Simulation summary

We ran r2SCAN+rVV10 on PrAuSb2 (P4/nmm) and found that its PDOS(E_F) of praseodymium 5d orbitals per eV per atom of Pr is 0.25, its PDOS(E_F) of gold 5d orbitals per eV per atom of Au is 0.073, its PDOS(E_F) of antimony 5s orbitals per eV per atom of Sb is 0.030 and its PDOS(E_F) of antimony 5p orbitals per eV per atom of Sb is 0.35.